Calculated properties

r²SCAN predicts that BaIrSnGe (P4/nmm) has an unscreened free-electron (Drude) plasma energy of 4.92 eV, a smallest eigenvalue of the unscreened plasma frequency tensor of 1.40 eV, a first (lowest) plasmon energy of 11.55 eV, a plasmonic figure of merit −ε′/ε″ at 633 nm of 0.37, a solar energy absorption of an opaque layer of 46 % and a visible transmittance T_vis at a film thickness of 10 nm of 37 %. r2SCAN+rVV10 with HSE06 band edges gives Co(0001) on Sr-ended SrSnO3(010) (orthorhombic perovskite structure) an electron Schottky barrier of 0.17 eV. r²SCAN predicts that SrCo3Ga2 (P6/mmm) (fixed SrIr3Ga2 cell) (remark: doubtful; without LO-TO splitting) has a highest phonon wavenumber at q = 0 (without LO–TO splitting) of 230 cm^-1. r2SCAN+rVV10 gives Y3In3HfSe8 (R-3m) a 1D u_rms(Y) at 0 K of 0.041 Å, a 1D u_rms(In) at 0 K of 0.055 Å, a 1D u_rms(Hf) at 0 K of 0.035 Å and a 1D u_rms(Se) at 0 K of 0.044 Å. r²SCAN predicts that LaRh3Si2 (Imma) has a C11 of 349 GPa, a C12 of 103 GPa, a C13 of 118 GPa, a C22 of 304 GPa, a C23 of 94.3 GPa and a C33 of 305 GPa. r²SCAN gives Zn2SnO4 (Cmmm) an enthalpy of formation of -1.69 eV atom⁻¹. r²SCAN gives Au4CuZnGa2 (P4/mmm) a ρ of 13.88 g/cm3, an average nearest-neighbor distance of 2.733 Å, an a-axis length of 4.436 Å, a unit-cell edge length c of 6.422 Å and a mean distance between the gold site and the 8 closest atoms of 2.738 Å. r²SCAN predicts that Y3Ni3Ga8 (Cm) has a plasma energy of 3.49 eV, an RMS Fermi velocity of 4.27 ×10⁵ m/s, an interconnect figure of merit ρλ of 18.1 ×10⁻¹⁶ Ω m², a minimum plasma frequency of 2.44 eV, a maximum plasma energy ħω_p of 4.55 eV and a resistivity × MFP along the best axis of 11.0 ×10⁻¹⁶ Ω m². r²SCAN gives ScCoPtGa (F-43m) a real part of the dielectric constant at a wavelength of 633 nm of 2.4 and an imaginary part of the dielectric constant at a wavelength of 633 nm of 17. r2SCAN + spin-orbit coupling predicts that electrons in AgCu3In4Te8 (P1) (remark: The undoped crystal's own electrons and holes change the coefficient by 10 μV/K or more up to 10¹⁸ per cm³ at 600 K and up to 10¹⁸ at 900 K, and the second set's often at heavier doping and lower temperature too. Those values hang on the gap, and on giving electrons and holes the same relaxation time. r2SCAN usually makes a gap too narrow. HSE06 gives these bands a gap of 0.75 eV) has a Seebeck coefficient S at room temperature and doping concentration 1e+18 cm⁻³ of -135 uV/K, a Seebeck coefficient S at room temperature and doping concentration 1e+19 cm⁻³ of -48 uV/K and a Seebeck coefficient S at room temperature and doping concentration 1e+20 cm⁻³ of -55 uV/K. r2SCAN with HSE06 band edges gives the Gd3Si5/InAlAs2(001) metal-semiconductor junction (remark: this method failed a lab check: a barrier's change between two contacts on one III–V crystal; this method failed a lab check: a barrier's change between two nitrides or other such compounds on Si or Ge; 4f levels left out) an electron Schottky barrier of 0.36 eV and a hole Schottky barrier of 1.00 eV. r2SCAN+U+rVV10 gives Bi2Ni2O5 (P2) a magnetization M of 0.00 Bohr magnetons per atom. r²SCAN gives FeSnIrO6 (P-31c) an avg. spin mag. moment per Fe (own + induced) of 2.99 μ_B. HSE gives a vacancy on the sulfur sublattice neighboring nitrogen on the sulfur site in 2H-MoS2 (P63/mmc) an association energy (energy cost of separating the pair) for (N_S-V_S)^{•} from N_S^{×} + V_S^{×} + h⁺ of 1.25 eV, an association energy (energy cost of separating the pair) for (N_S-V_S)^{×} from N_S^{×} + V_S^{×} of 1.04 eV and an association energy (energy cost of separating the pair) for (N_S-V_S)′ from N_S′ + V_S^{×} of 0.63 eV. r²SCAN predicts that Y2PdAl8 (P4/mmm) has a 4d orbital population per Y atom (occupied states) of 2.7, an Y 4d-band center vs. E_F (occupied states) of -2.61 eV, a 4d orbital population per Pd atom (occupied states) of 9.3, a Pd 4d-band center vs. E_F (occupied states) of -4.95 eV, a 3p orbital population per Al atom (occupied states) of 2.0 and an Al 3p-band center vs. E_F (occupied states) of -3.44 eV. Boltzmann equation in PET-MAD, on a structure that the potential relaxed and DFT didn't predicts that BaZnAsF (P4/nmm) (temperature: 300) has a MLIP-BTE ⟨κ_lat⟩ at room temperature of 4.03 W m-1 K-1, a highest principal lattice thermal conductivity at room temperature from the Peierls–Boltzmann equation with a machine-learned force field of 4.76 W m-1 K-1, a lowest directional lattice thermal conductivity at room temperature from the Boltzmann transport equation with a machine-learning interatomic potential of 2.58 W m-1 K-1, a max-to-min anisotropy ratio of the phonon thermal conductivity at room temperature from BTE calculations with a machine-learned force field of 1.84, an average isotopically pure lattice thermal conductivity at room temperature (BTE, machine-learning potential) of 4.06 W m-1 K-1 and an average phonon broadening relative to mode frequency at room temperature from the BTE with a machine-learning force field of 2.33 %. HSE gives Th4Ge3N2 (C2/m) a calculated bandgap of 0.00 eV. r2SCAN+rVV10 predicts that NaMgAs (R-3m) (remark: doubtful: it includes the strain energy of another functional's geometry) has an enthalpy of formation of -0.77 eV atom⁻¹. r2SCAN+rVV10 gives the (510) Nb3Mo7 surface (C2/m) a work function Φ of 4.58 eV. r²SCAN gives the (111) surface of Gd4Hf3O12 (P-1) (ending in O over O and O) an atom-projected moment m of the Gd atoms closest to the surface of 6.85 μ_B. r²SCAN predicts that FeSi-type RuSi (P213) has a lowest zone-centre optic mode frequency (negative when imaginary) of 165.9 cm^-1. r²SCAN gives a neutral vacancy on the boron sublattice in LaRu4B4 (P42/n) (B-rich) a formation energy without structural relaxation of 2.72 eV and a ΔM_tot of 0.0 μ_B. HSE gives Nb3In (P4/mmm) a bulk modulus B_0 of 154 GPa. HSE predicts that RbCuF6 (R-3) (on the lattice of RbAuF6) has a calculated E_g (direct) of 2.721 eV and a direction-averaged hole mass m_h (harmonic mean) of 7.364 m_e.